{"formula": "PbO2", "sg": "P4/nmm", "xc": "HSE06 hybrid DFT", "theoretical Eg^dir [eV]": 1.98}